First-principles data

Task: estimate the full matrix elements in PBEsol, on HSE06's bands result for chalcopyrite AgGaS2 (space group I-42d).
Answer: electron mobility calculated with full electron–phonon matrix elements 500 cm²/(V s)

Q: What does full matrix elements in PBEsol, on HSE06's bands give for Sr2SiSe2S2 (space group Ama2)?
A: The electron mobility calculated with full electron–phonon matrix elements is 24 cm²/(V s) and the hole mobility calculated with full matrix elements is 10 cm²/(V s).